With r2SCAN, we obtain for AlAg₂SrSi (#44) an interband imaginary permittivity ε″ at 3 eV of 14 and an interband imaginary permittivity ε″ at 5 eV of 5.5.
With r2SCAN+rVV10, we obtain for C17H18N2O2 (P-1) a C 2p orbital occupancy per atom of 2.8, an occupied C 2p band center relative to the valence band maximum of -5.12 eV, a H 1s orbital occupancy per atom of 0.7, an occupied H 1s band center relative to the valence band maximum of -5.49 eV, an O 2p orbital occupancy per atom of 4.7 and an occupied O 2p band center relative to the valence band maximum of -3.08 eV.
With r2SCAN+U+rVV10, we obtain for N₂H₇VO₅P (#4) a V-site Vzz of 7.56 ×10²¹ V/m², an EFG asymmetry (V) of 0.06, a size of the V NMR quadrupolar coupling CQ of 9.51 MHz, a highest NQR transition frequency for V of 2.04 MHz, a P-site Vzz of 2.36 ×10²¹ V/m² and an EFG asymmetry (P) of 0.96.
With r2SCAN, we obtain for InIr₂Sc₆ (#71) a ρλ figure of merit along the worst transport axis of 52.4 ×10⁻¹⁶ Ω m².
Calculations on ordered CdS₀.₅Te₀.₅ (#31) (at p = 1.5 GPa) with LDA yield a computed Eg of 0.33 eV.
Calculations on CuPt-ordered Ga₀.₅Al₀.₅As with mBEEF yield a volume per atom of 22.9 Å³ per atom.
With r2SCAN, we obtain for Sr2Ru2GeN (Immm) a N-site Vzz of -4.39 ×10²¹ V/m², an EFG asymmetry (N) of 0.29, a size of the N NMR quadrupolar coupling CQ of 2.17 MHz and a highest NQR transition frequency for N of 1.79 MHz.
Calculations on FeMgP₄O₁₂ (#15) (evaluated at temperature T = 600 K) with r2SCAN+U yield a median vg (heat carriers) of 2.7 km/s.
With r2SCAN+rVV10, we obtain for rubidium tetrabromopalladate(II) (Rb₂PdBr₄) (#123) a computed Eg of 1.50 eV.
Calculations on ZrScLiS₄ (#74) with r2SCAN yield an electron effective mass along [100] of 0.34 m_0, a me* along b of 0.61 m_0 and an effective electron mass in the c direction of 0.87 m_0.
Calculations on Be₂LiRbBr₆ (#148) with r2SCAN+rVV10 shifted to the HSE06 gap yield an E_onset (direct absorption, α = 1/μm) of 6.09 eV, a computed optical absorption onset relative to Eg of 0.05 eV, an E_onset (direct absorption, α = 10/μm) of 6.63 eV, a 589 nm absorption coefficient due to k-conserving transitions of 0.00 per μm and an ideal solar cell efficiency η (thickness L = 0.5 μm, direct absorption) of 0.0 %.
With r2SCAN, we obtain for Al₄Pt₂La (#62) (remark: metallic, and in good metals electrons carry most of the heat) a Pugh's ratio B/G of 2.27, a speed of longitudinal sound waves of 4.77 km/s, a shear wave velocity of 2.51 km/s, a Debye velocity of 2.81 km/s, a TD of 315 K and a lower limit of lattice thermal conductivity of 0.77 W/(m K).
Calculations on AsTe (P-3m1) with r2SCAN+rVV10 yield an interband imaginary permittivity ε″ at 0.5 eV of 36, an interband imaginary permittivity ε″ at 0.75 eV of 52, an interband imaginary permittivity ε″ at 1 eV of 68, an interband imaginary permittivity ε″ at 1.25 eV of 81, an interband imaginary permittivity ε″ at 1.5 eV of 83 and an interband imaginary permittivity ε″ at 2 eV of 58.
With PBEsol, we obtain for SnGaAu₂Sr (#119) (remark: without LO-TO splitting) a highest phonon wavenumber at q = 0 (without LO–TO splitting) of 159 cm-1.
Calculations on C₁₂H₁₂CdN₁₂(110) (#2) (terminated by H over H and N, from the bulk band edges) with HSE06 yield a surface ionization potential of 7.08 eV.
Calculations on Ni₄LaSi (#65) with r2SCAN yield a CIE 1976 lightness of 80, a CIELAB a* of 0.00, a CIELAB b* of 6 and a C* value in CIELAB color space of 6.